When RbBeCmF6 (P21/m) is calculated with HSE06, the calculated VBM–CBM gap is 7.55 eV.
When CuAu-ordered Ga2AsP is calculated with PBEsol+D3(BJ), the energy relative to the composition-weighted average of GaP and GaAs in their F-43m forms is 6.383 meV/atom.
When RbBaSrO6Cl (R3m) is calculated with PBEsol, the V/N is 15.8 Å³/atom.
When PdSn5As4 (I4/mmm, #139) is calculated with r2SCAN, the average Bader volume per Pd atom is 22.7 Å^3, the average Bader volume per Sn atom is 21.5 Å^3 and the average Bader volume per As atom is 25.0 Å^3.
When BaSrPtBr (P2_1/m, #11) is calculated with r2SCAN, the lowest zone-center optical phonon frequency (negative if imaginary) is 42.43 cm⁻¹.
When KSnSb (P6_3mc, #186) is calculated with r²SCAN+rVV10 and r²SCAN, the maximum longitudinal piezoelectric coefficient e33* is 0.10 C/m², the maximum longitudinal piezoelectric strain constant is 4.5 pC/N, the maximum shear piezoelectric response d_shear is 6.9 pC/N, the magnitude of the hydrostatic piezoelectric strain constant is 2.2 pC/N, the maximum longitudinal piezoelectric voltage coefficient g33* is 54.3 mV m/N and the highest electromechanical coupling constant K² (thickness mode) is 0.2 %.
When substitutional nitrogen on the oxygen site in Sr3GeO5 (P4/ncc, #130) (at (0.16, 0.58, 0.4), Wyckoff 16g, synthesis conditions most conducive to this defect) is calculated with r²SCAN with HSE06 band edges, the formation energy in the +1 charge state with the Fermi level at the valence band maximum is 1.75 eV, the formation energy in the 0 charge state with the Fermi level at the valence band maximum is 2.48 eV and the formation energy in the -1 charge state with the Fermi level at the valence band maximum is 3.95 eV.
When Ca4Fe (Pm-3m, #221) is calculated with HSE06, the DOS within ~0.2 eV of EF is 0.588 states/eV per atom, the spin polarization P close to the Fermi level is -5.43 % and the maximum atom-resolved spin moment is 3.033 Bohr magnetons.
We ran r2SCAN on InAl3PAs3 (Pmm2, #25) and found that its bulk modulus K is 75 GPa.
When Ag2CdSiTeSe3 (Cm, #8) is calculated with r²SCAN+rVV10 and r²SCAN (remark: signs depend on the cell's orientation), the piezoelectric constant d11 is -0.4 pC/N, the piezoelectric constant d12 is 2.1 pC/N, the piezoelectric constant d13 is -1.0 pC/N, the piezoelectric constant d15 is 14.1 pC/N, the piezoelectric constant d24 is -12.1 pC/N and the piezoelectric constant d26 is -0.9 pC/N.
When Ba4Hf3S10 (I4/mmm, #139) is calculated with r²SCAN and r²SCAN+rVV10, the maximum polar LO phonon wavenumber is 421 cm⁻¹.
When Sc2NiIr (Fm-3m) is calculated with r2SCAN, the interband ε2 at 3 eV is 8.0 and the interband ε2 at 5 eV is 13.
When VO(PO4) (P4/n, #85) is calculated with r²SCAN+rVV10, the area-normalized exfoliation energy is 22.7 meV/Å², the E_exf is 61 meV/atom, the single-layer ionization energy (IE) is 8.05 eV and the depth of the monolayer conduction band minimum below the vacuum level is 6.07 eV.
When the Mo2N(001) (I4_1/amd)/MgF2(100) (P4_2/mnm) interface is calculated with r²SCAN+rVV10 (remark: this method failed a lab check: work of separation), the work of separation per unit area is 1.01 J/m².
When MoIr7 (Fm-3m) is calculated with r2SCAN (remark: metallic, and in good metals electrons carry most of the heat), the Wiedemann–Franz electronic thermal conductivity at 300 K is 93 W/(m K), the B/G is 1.54, the longitudinal sound velocity is 5.74 km s⁻¹, the transverse sound velocity is 3.38 km s⁻¹, the average sound velocity is 3.75 km s⁻¹, the θ_Debye is 460 K and the minimal lattice thermal conductivity (k_min) is 1.2 W/(m K).
When 2H delafossite CuAlO2 ((11-20)-plane biaxial strain: -1.2%) is calculated with HSE06, the calculated Eg^dir is 3.922 eV.
We ran r²SCAN+rVV10 on CaLa4Y3Te8 (R-3m) and found that its V/N is 31.5 Å³/atom.
We ran r2SCAN on Ca2Ni3CuSi2 (P3m1) and found that its DOS within ~0.4 eV of EF is 0.472 states/eV per atom.
We ran r²SCAN+rVV10 on the Nb2Se3(10-1) (P2_1/m)/CoSi2(111) (Fm-3m) interface and found that its work of separation per unit area is 0.718 J/m², its smallest cross-interface atomic separation is 2.36 Å and its work function of the film minus that of the substrate is -0.364 eV.
We ran HSE06+SOC on electrons in Y2OS2 (P21/c) and found that its maximum PF/τ at 300 K is 15 ×10¹⁰ W/(m K² s), its maximum PF/τ at 600 K is 26 ×10¹⁰ W/(m K² s) and its maximum PF/τ at 900 K is 30 ×10¹⁰ W/(m K² s).
We ran PET-OMAD-S (machine-learned potential) on Ca4MgSe5 (R-3m) and found that its lowest zone-center optical phonon frequency (negative if imaginary) is 57.86 cm⁻¹, its average κL at 300 K is 6.642 W/(m K), its κph(300 K) perpendicular to the c axis is 6.417 W/(m K), its c-axis component of the lattice thermal conductivity tensor at 300 K is 7.092 W/(m K) and its orientation-averaged phonon thermal conductivity at 300 K for isotopically pure material is 6.938 W/(m K).
We ran r2SCAN on TlAs2O6 (P-31m, #162) and found that its 6s orbital population per Tl atom (occupied states) is 1.3, its VBM-referenced center of mass of the occupied Tl 6s partial DOS is -2.78 eV, its 6p orbital population per Tl atom (occupied states) is 0.6, its VBM-referenced center of mass of the occupied Tl 6p partial DOS is -3.64 eV, its 4s orbital population per As atom (occupied states) is 0.7 and its VBM-referenced center of mass of the occupied As 4s partial DOS is -9.92 eV.
When CaAuScS3 (Cmcm) is calculated with r2SCAN, the formation energy per atom is -1.64 eV per atom.
We ran r²SCAN+rVV10 on 2H-CrSe2 (temperature: 600 K) and found that its v_median of heat carriers along the axis of smallest κ is 1.4 km s⁻¹ and its median lifetime of heat-carrying phonons along the direction of lowest thermal conductivity is 45 ps.
When SrPdAu4 (F-43m) is calculated with r2SCAN, the calculated band-gap energy (incl. SOC) is 0.00 eV.
We ran HSE06 on CaC2N2Se2 (C2/c, #15) and found that its frequency of the highest optical mode at Γ in the computed cell is 2123 cm⁻¹.
We ran r2SCAN on amorphous tantalum zirconium oxide (Ta0.72Zr0.28O2.36) (remark: a learned potential made the glass) and found that its static relative permittivity is 20.202.
When SrZrSe3 (Pnma, #62) (temperature: 300 K) is calculated with r²SCAN+rVV10, the median mean free path of heat carriers is 9.7 nm, the median vg (heat carriers) is 1.9 km s⁻¹ and the median phonon lifetime (heat-carrying modes) is 5.2 ps.
When Mn2FeSnO6 (P1, #1) is calculated with r²SCAN+U, the energy above the hull (EAH) is 73 meV/atom, the density ρ is 5.71 g cm⁻³ and the SOC-corrected formation energy is -1.875 eV per atom.
We ran r²SCAN+rVV10 on La2RhTe (P2_1/m, #11) and found that its EFG tensor eigenvalue Vzz for Rh is -13.9 ×10²¹ V/m², its electric field gradient asymmetry η at the rhodium nucleus is 0.06, its EFG tensor eigenvalue Vzz for Te is 3.59 ×10²¹ V/m² and its electric field gradient asymmetry η at the tellurium nucleus is 0.80.
When C16H34N6O4S2 (P-1, #2) is calculated with r²SCAN+rVV10, the NN H–N separation is 1.01 Å, the NN C–H separation is 1.09 Å, the NN C–N separation is 1.29 Å, the NN C–O separation is 1.42 Å and the NN C–S separation is 1.70 Å.
We ran GW (G₀W₀@r²SCAN) on Na4MgIn2TiSe2S6 (C2/m, #12) and found that its calculated VBM–CBM gap is 2.05 eV.